Calculated properties

amorphous W51Y20Al17Ta12 / r2SCAN meta-GGA (remark: a learned potential made the glass; some cells are partly ordered; this method failed its lab check) / total thermal conductivity at 300 K: 4.35 W/(m K) / electronic thermal conductivity at 300 K: 3.91 W/(m K) / vibrational thermal conductivity at 300 K: 0.44 W/(m K)